Simulation summary

At the r2SCAN level, triclinic GeIn2O6Sr (P-1) shows a density of 5.81 g/cm³, an energy above competing phases of 59 meV/atom and a cohesive energy of 4.90 eV/atom.
At the r2SCAN+rVV10 shifted to the HSE06 gap level, cubic Cs2Po (Fm-3m) shows a direct absorption at 589 nm of 0.00 per μm and an efficiency of an ideal solar cell 0.5 μm thick by direct absorption of 8.2 %.
At the r2SCAN+rVV10 level, triclinic NH4Te2·NH3 (P1) shows a states at Fermi level with spin-orbit coupling of 0.12 per eV per atom.
At the r2SCAN with HSE06 band edges level, crystalline VWC2 on amorphous Al2O3 with 7 O/nm² between them (remark: a learned potential made the glass; doubtful) shows a hole barrier of 3.325 eV.
At the r2SCAN level, Na2Np2VS6 (C2/m) shows a mean electron effective mass of 10.00 m_e.
According to PET-OMat-S (machine-learned potential), Pb3Sn2SeTe4 (R-3m) (+1.6% biaxial strain in the (11-20) plane, other dimensions held) has a lowest optical phonon at the zone centre (negative if imaginary) of -39.90 cm⁻¹.
At the r2SCAN level, rhombohedral CeSSeY (R3m) shows a unscreened plasma energy of free electrons of 3.22 eV, a lowest plasmon of 2.87 eV, a width of clear window above plasmon of 0.00 eV, a plasmonic quality −ε1/ε2 at 633 nm of 0.79, a sunlight absorbed by an opaque piece of 42 % and a daylight through a 10 nm film of 61 %.
At the PBEsol level, a neutral vacancy on the palladium sublattice (next to 11 Pd and 1 Si) in orthorhombic Pd5Si (Cmcm) (36-atom host supercell) shows a density of states within about 0.4 eV of the Fermi level of 0.743 states/eV per atom.
According to r2SCAN+rVV10 with HSE06 band edges, the Ta3S2(010)/LiBr(110) contact, fit 2 (remark: this method failed a lab check: a barrier's change between two metals on one substrate) has an electron barrier of 3.80 eV and a hole barrier of 2.33 eV.
At the r2SCAN level, rhombohedral Mg2Y2Zn15 (R-3m) shows a unscreened plasma energy of free electrons of 4.33 eV, a least unscreened plasma energy over polarisations of 4.21 eV, a lowest plasmon of 12.53 eV, a plasmonic quality −ε1/ε2 at 633 nm of 0.04, a sunlight absorbed by an opaque piece of 33 % and a daylight through a 10 nm film of 12 %.
At the MS-PBEl level, Ti2CrZn (P4/mmm) shows a density of states within about 0.2 eV of the Fermi level of 0.953 states/eV per atom and a mean Fermi velocity of 2.743 10⁵ m/s.
At the r2SCAN+rVV10 level, β-SeO2 (Pmc21) shows a vibrational free energy (50 K) of 67 meV/atom, a vibrational free energy (100 K) of 65 meV/atom, a vibrational free energy (200 K) of 52 meV/atom, a vibrational free energy (298 K) of 33 meV/atom, a vibrational free energy (600 K) of -63 meV/atom and a vibrational free energy (1000 K) of -246 meV/atom.
At the mBEEF level, cubic InPd3 (Pm-3m) shows a volume of 15.8 Å³/atom.
At the r2SCAN level, tetragonal AgLa2LiO2S2 (P-4m2) shows a field gradient Vzz (La) of 9.26 ×10²¹ V/m², a field gradient's asymmetry (La) of 0.12, a quadrupole coupling size (La) of 46.1 MHz, a highest NQR line (La) of 9.87 MHz, a field gradient Vzz (S) of -3.38 ×10²¹ V/m² and a field gradient's asymmetry (S) of 0.74.
At the r2SCAN level, orthorhombic O7RuSm3 (Amm2) shows a mean Bader charge (Sm) of 2.21 e, a mean Bader charge (Ru) of 2.13 e and a mean Bader charge (O) of -1.25 e.
According to r2SCAN+D3(BJ), monoclinic BiBrS (P21/m) ((100) in-plane biaxial strain of +1.6%, no out-of-plane cell relaxation) has an energy relative to the unstrained cell of 2.675 meV/atom and a mean in-plane stress, positive in tension of 0.844 GPa.
According to HSE06, interstitial hydrogen in tetragonal CuGaMg2Se4 (I-42m) has a transition level above valence band (+1/-1) of 1.40 eV and a transition level below conduction band (+1/-1) of 0.81 eV.
At the r2SCAN level, orthorhombic AlRbS2 (Immm) shows an onset of strong absorption (10 per μm) of 4.968 eV, a reflectance at 589 nm of 10.70 %, a refractive index at 589 nm of 1.972, an extinction coefficient at 589 nm of 0.000, a refractive index at 193 nm of 2.634 and an extinction coefficient at 193 nm of 1.233.
At the HSE06 level, tetragonal In2SeTe2 (I41md) shows a theoretical least direct gap of 1.91 eV, a theoretical band gap with spin-orbit coupling of 1.75 eV and a theoretical least direct gap with spin-orbit coupling of 1.75 eV.
According to r2SCAN, monoclinic AsK3Mg2O6 (C2/m) has a mean electron effective mass of 0.47 m_e.
At the r2SCAN level, KNaLaNbO5 (P4/nmm) shows a vibrational free energy (50 K) of 56 meV/atom, a vibrational free energy (100 K) of 53 meV/atom, a vibrational free energy (200 K) of 41 meV/atom, a vibrational free energy (298 K) of 20 meV/atom, a vibrational free energy (600 K) of -82 meV/atom and a vibrational free energy (1000 K) of -274 meV/atom.
At the r2SCAN+U level, BaAc2Mn2O7 (I4/mmm) shows a spin polarisation of current of 100 %.
At the r2SCAN+rVV10 shifted to the HSE06 gap level, monoclinic Cs2S7Sb4 (P21/c) shows a refractive index at 589 nm (at 10° from a) of 2.56, a refractive index at 589 nm (along b) of 3.09 and a refractive index at 589 nm (nearly perpendicular to the ab plane) of 3.12.
At the r2SCAN+rVV10 level, MnCr2O5 (Cmcm) shows a shear modulus of 100 GPa and a Young's modulus of 257 GPa.